Simulation summary

| formula | space group | theory | result |
|---|---|---|---|
| Al₃Fe₄V₂ | P-3m1 | r²SCAN | N_3d(E_F) of V in states/(eV·V atom) 0.65; N_3d(E_F) of Fe in states/(eV·Fe atom) 0.52; N_3p(E_F) of Al in states/(eV·Al atom) 0.15 |
| Ir₂LaSrGe₄ | Amm2 | r²SCAN | N_4d(E_F) of Sr in states/(eV·Sr atom) 0.35; N_5d(E_F) of La in states/(eV·La atom) 0.62; N_4f(E_F) of La in states/(eV·La atom) 0.080; N_5d(E_F) of Ir in states/(eV·Ir atom) 0.46; N_4s(E_F) of Ge in states/(eV·Ge atom) 0.034; N_4p(E_F) of Ge in states/(eV·Ge atom) 0.33 |